DFT results

YTiMoIr2 in I-4m2 by DFT-PBEsol -> lowest q = 0 optical phonon frequency ν_opt (minus sign if imaginary) 112.9 cm-1, ρph(300 K) in the ab plane 23.39 uOhm cm, phonon resistivity ρph parallel to c at room temperature 40.84 uOhm cm, e-ph coupling constant 0.396, 300 K electron mean free path 5.801 nm
Zn5RhNi2Mg2 in #127 by DFT-r2SCAN -> volume-specific absorption cross-section σ_abs/V of a small sphere in H₂O (400–700 nm) 15 μm²/μm³, volume-specific absorption cross-section σ_abs/V of a small sphere in H₂O (700–1350 nm) 7.1 μm²/μm³
Zr2HfO(210) surface in #52 by the study of adsorption in HSE06 (starting from r2SCAN's structures) -> ΔE_H* (HSE06) -1.36 eV
rhombohedral Ti5Al2C3(0001)/chalcopyrite MgGeAs2(100) by r2SCAN+rVV10 -> shortest interfacial contact distance 2.44 Å, interface dipole potential step ΔV 0.832 eV